Computed values

We ran hybrid DFT (HSE06) on Zr on Sc's site next to interstitial H in cubic Sc2O3 [Ia-3] and found that its pairing energy (Zr(Sc)^+1 + H(i)^+1 ⇌ (Zr(Sc)–H(i))^+2, positive = bound) is -0.21 eV, its pairing energy (Zr(Sc)^+1 + H(i)^-1 ⇌ (Zr(Sc)–H(i))^0, positive = bound) is 0.47 eV and its pairing energy (Zr(Sc)^-1 + H(i)^-1 ⇌ (Zr(Sc)–H(i))^-2, positive = bound) is -0.06 eV.
When the (C(Al)–V(Al)) defect complex in alpha-aluminum(III) oxide [No. 167] is calculated with PBE0 (remark: C_Al–v_Al(-3) may not be converged; v_Al can rearrange into a lower defect), the pairing energy (C(Al)^0 + V(Al)^-3 ⇌ (C(Al)–V(Al))^-3, positive = bound) is 0.96 eV.
We ran DFT (r2SCAN) on S on C's site next to interstitial H in C [Fd-3m] and found that its pairing energy (S(C)^+1 + H(i)^0 ⇌ (S(C)–H(i))^+1, positive = bound) is 2.86 eV, its pairing energy (S(C)^0 + H(i)^0 ⇌ (S(C)–H(i))^0, positive = bound) is 2.75 eV and its pairing energy (S(C)^0 + H(i)^-1 ⇌ (S(C)–H(i))^-1, positive = bound) is 1.56 eV.
When the (Be(Ga)–In(Ga)) defect complex in monoclinic gallium sesquioxide is calculated with DFT (r2SCAN), the pairing energy (Be(Ga)^+1 + In(Ga)^0 ⇌ (Be(Ga)–In(Ga))^+1, positive = bound) is 0.11 eV, the pairing energy (Be(Ga)^0 + In(Ga)^0 ⇌ (Be(Ga)–In(Ga))^0, positive = bound) is 0.10 eV and the pairing energy (Be(Ga)^-1 + In(Ga)^0 ⇌ (Be(Ga)–In(Ga))^-1, positive = bound) is 0.08 eV.
When the (O(C)–V(Si)) defect complex in 4H-carborundum is calculated with hybrid DFT (HSE06) (remark: v_Si(-4) may not be converged; v_Si can rearrange into a lower defect), the pairing energy (n-type limit, EF = Ec, positive = bound) is 4.58 eV.
We ran DFT (r2SCAN) on Al on B's site next to a vacancy of N in h-BN [P63/mmc] and found that its pairing energy (Al(B)^0 + V(N)^+1 ⇌ (Al(B)–V(N))^+1, positive = bound) is 2.43 eV and its pairing energy (Al(B)^0 + V(N)^0 ⇌ (Al(B)–V(N))^0, positive = bound) is 2.97 eV.
When W on Hf's site next to Y on Hf's site in HfZrO4 [Pc] (an ordered alloy) is calculated with PBE0 (remark: some electrons of W_Hf–Y_Hf(-4) may be the host's own; some electrons of W_Hf(-3) may be the host's own), the pairing energy (W(Hf)^-3 + Y(Hf)^-1 ⇌ (W(Hf)–Y(Hf))^-4, positive = bound) is -0.22 eV.
When the (Cu(Ga)–V(As)) defect complex in gallium monoarsenide is calculated with hybrid DFT (HSE06) (remark: v_As can rearrange into a lower defect), the pairing energy (p-type limit, EF = Ev, positive = bound) is 1.50 eV, the pairing energy (EF = Ev + Eg/2, positive = bound) is 1.27 eV and the pairing energy (neutral pair from neutral constituents, positive = bound) is 1.84 eV.